Computed values

[r²SCAN] Gd2B3C2 [Cmmm]: net magnetic moment = 2.06 μB per atom